Calculations on Li3NpTi2S6 in P-1 with HSE06 yield a theoretical band gap Eg of 0.74 eV.